[HISS] BiSbU (space group P4/nmm, #129), (001)-plane biaxial strain: +1.2%: calculated VBM–CBM gap = 0.00 eV
[r2SCAN + SOC] Bi₂Mg₂Sr (space group P-3m1, #164), CB electrons (remark: The undoped crystal's own electrons and holes change the coefficient by 10 μV/K or more up to 10¹⁸ per cm³ at 600 K and up to 10¹⁹ at 900 K, and the second set's often at heavier doping and lower temperature too. Those values hang on the gap, and on giving electrons and holes the same relaxation time. r2SCAN usually makes a gap too narrow. HSE06 gives these bands a gap of 0.50 eV): thermopower at 300 K for a doping level of 1e+18 cm⁻³ = -507 μV/K, thermopower at 300 K for a doping level of 1e+19 cm⁻³ = -314 μV/K, thermopower at 300 K for a doping level of 1e+20 cm⁻³ = -144 μV/K, thermopower at 300 K for a doping level of 1e+21 cm⁻³ = -38 μV/K
[DD-RSH-CAM] hafnium pyroarsenate (HfAs₂O₇) (space group P2₁/c, #14), As self-interstitial (Asᵢ) (remark: further charges may be stable): E(0/1−) - E_VBM = 5.57 eV, E_CBM - E(0/1−) = 3.31 eV, E(1−/2−) - E_VBM = 6.94 eV, E_CBM - E(1−/2−) = 1.94 eV, E(2−/3−) - E_VBM = 8.16 eV, E_CBM - E(2−/3−) = 0.71 eV
[r²SCAN] Ba₄Zn₃ (space group R-3m, #166), neutral Zn vacancy (VZn) (8-fold site), 28-atom simulation cell: mean radial shift ⟨Δr⟩ of the defect's first neighbours (negative if inward) = 0.055 Å, displacement d_max of the most displaced host atom = 0.057 Å
[r²SCAN] Ag₅In₂Mg₂ (space group Amm2, #38): g(E_F) = 0.17 per eV per atom
[r2SCAN shifted to the HSE06 gap] FFeK₂S₂ (space group P-3m1, #164): n_o(589 nm) = 4.52, refractive index for 589 nm light polarised parallel to the c-axis = 2.29
[PET-MAD-S 1.6 (machine-learned potential)] CaBiO2Cl (space group Cmcm): volume per atom = 18.7 A^3/atom
[r²SCAN] lead in gold: sensitivity of stacking-fault energy to solute concentration = -5.469 mJ/m² per at.%, solute-free stacking fault energy = 32.428 mJ/m², excess volume per solute atom = 10.129 Å³
[r²SCAN] Ir₃VW (space group P-1, #2): V_zz(V) = -1.24 ×10²¹ V/m², η_Q(V) = 0.24, magnitude of C_Q(V) = 1.56 MHz, position of the highest-frequency peak in the vanadium NQR spectrum = 0.333 MHz, V_zz(W) = 6.95 ×10²¹ V/m²
[r2SCAN+U] potassium tetrafluoromanganate(III) (KMnF₄) (space group P2₁/c, #14): depth of the opposite-spin VBM below the overall VBM = 2.32 eV, opposite-spin CBM relative to the overall CBM = 1.79 eV
[r2SCAN + SOC] Co₄Sc₃Zr (space group P4/mmm, #123): Co orbital moment for magnetization along the c axis = 0.039 Bohr magnetons, m_orb(Co) for M ∥ a = 0.039 Bohr magnetons
[r²SCAN] Ac2AgIn3 (space group Cm): interband ε_2 averaged over 800–2500 nm = 38
[r2SCAN+rVV10] C₁₅H₁₃Cl₃N₄O₃S (space group P-1, #2): volume per atom = 11.4 A^3/atom
[r²SCAN] PdRu₂Sc₃Sn₃ (space group P-62m, #189): elastic stiffness constant C11 = 211 GPa, elastic stiffness constant C12 = 106 GPa, elastic stiffness constant C13 = 96.6 GPa, elastic stiffness constant C33 = 146 GPa, elastic stiffness constant C44 = 60.9 GPa
[GGA-PBEsol] CuGe₄SSe₄ (space group R3m, #160): lowest q = 0 optical phonon frequency ν_opt (minus sign if imaginary) = 26.98 cm-1
[an optimally tuned hybrid with spin-orbit coupling] ordered Mg₀.₅Cd₀.₅SiP₂ (space group I-4, #82): calculated VBM–CBM gap = 2.26 eV
[r²SCAN] Ti₃W (space group Fm-3m, #225): volume per atom = 16.5 A^3/atom
[DFT-LDA] S₅TeV₂Zr (space group P3m1, #156): net spin moment = 0.15 μB per atom
[optB86b-vdW] iron orthotitanate (Fe₂TiO₄) (space group Imma, #74): spin moment of iron = 3.15 Bohr magnetons [measured: Fe2TiO4 (phase not stated): ordered moment = 4.2 μB (for Fe, 4.2 K)]
[r2SCAN+rVV10] orthorhombic HfSi₂(010) with an α-MoB(001) overlayer: W_sep = 3.77 J m-2, closest atomic contact across the interface = 2.00 Å, contact potential difference = 0.444 eV
[r²SCAN] Sr3Cu2O7 (space group I4/mmm): ε_2 at 0.5 eV excluding the intraband (Drude) term = 14, ε_2 at 0.75 eV excluding the intraband (Drude) term = 15, ε_2 at 1 eV excluding the intraband (Drude) term = 14, ε_2 at 1.25 eV excluding the intraband (Drude) term = 12, ε_2 at 1.5 eV excluding the intraband (Drude) term = 8.2, ε_2 at 2 eV excluding the intraband (Drude) term = 7.1
[r²SCAN] BiPt₂S (space group P4/nmm, #129): volume per atom = 19.9 A^3/atom
[r²SCAN] Be₃Cd₄O₁₂Si₃Te (space group P-43n, #218), absolute temperature 600 K: phonon frequency at 50% of cumulative κ_lat (grain size 100 nm) = 45 cm-1, phonon frequency at 90% of cumulative κ_lat (grain size 100 nm) = 396 cm-1
[r2SCAN+U] rhombohedral lanthanum cobalt manganite: site-resolved magnetic moment (Co) = 2.52 Bohr magnetons, site-resolved magnetic moment (Mn) = 2.76 Bohr magnetons
[HSE] ZnSn₀.₁₂₅Ge₀.₈₇₅P₂ (space group I-42d, #122), disordered solid solution: calculated band gap including spin-orbit coupling = 1.87 eV, calculated direct band gap = 2.09 eV, calculated E_g bowing factor = 0.19 eV
[MS2] Ru3Ir (space group Pmm2): volume per atom = 13.6 A^3/atom
[r²SCAN] pyrochlore gadolinium hafnate: magnitude of m_s(Gd) with SOC = 6.83 Bohr magnetons
[r2SCAN+rVV10 with dielectric-dependent hybrid r2SCAN band edges] cubic InP(110) with a tetragonal AgInSe₂(110) overlayer (remark: not checked against measurements): barrier height for holes going from AgInSe₂ to InP = -0.07 eV, barrier height for electrons going from InP to AgInSe₂ = -0.56 eV
[r²SCAN] AgAuLaY (space group Amm2, #38): elastic stiffness constant C11 = 97.5 GPa, elastic stiffness constant C12 = 51.9 GPa, elastic stiffness constant C13 = 65.2 GPa, elastic stiffness constant C22 = 77.9 GPa, elastic stiffness constant C23 = 56.5 GPa, elastic stiffness constant C33 = 101 GPa
[r2SCAN+rVV10] Ga–Ge–Te–Se glass (17 at.% Ga, 45 at.% Ge, 12 at.% Te and 26 at.% Se) (remark: a learned potential made the glass; its conductivities tend to be high): Cahill–Pohl κ_min at 300 K = 0.44 W m-1 K-1, Cahill-Pohl minimum thermal conductivity at high temperature = 0.46 W m-1 K-1, longitudinal speed of sound = 3.41 km/s, transverse acoustic velocity = 1.93 km/s
[r²SCAN] ZrRuPdIn (space group F-43m): volume per atom = 17.3 A^3/atom
[GGA-PBEsol] Ga₂GdIr₂ (space group I4/mmm, #139), ε_[001] = -2%, uniaxial: lowest q = 0 optical phonon frequency ν_opt (minus sign if imaginary) = 82.37 cm-1